{"formula": "K2UZr2Te6", "sg": "C2/m", "xc": "r²SCAN+rVV10", "cell volume V [Å³]": 772.6, "number of atoms in the cell": 22}
{"formula": "Ga3N2As", "sg": "Imm2", "xc": "r2SCAN", "unit cell volume [Å³]": 173.7, "number of formula units Z": 2}
{"formula": "Sc2Pt", "sg": "Pnma", "xc": "r2SCAN", "unit cell volume [Å³]": 244.0, "number of atoms in the cell": 12}
{"formula": "TiAg2In", "sg": "F-43m", "xc": "SCAN", "conventional cell volume [Å³]": 284.7, "number of formula units Z": 4}